Computed values

Compound & Symmetry & Case & Functional & Activation energy for migration in all three dimensions [eV] \\
\hline
BaAgScTe₂Se & Cmcm & interstitial silver diffusion, ion charge: 1, path: the easiest that leads in all three directions & r²SCAN+rVV10 on a learned potential's paths & 0.98 \\
Ti3B4 & Immm & B migration by the vacancy mechanism, path: the easiest that leads in all three directions & r²SCAN on a learned potential's paths & 6.25 \\
FeB-type MnB & Pnma & B migration by the vacancy mechanism, path: the easiest that leads in all three directions & r²SCAN on a learned potential's paths & 3.40 \\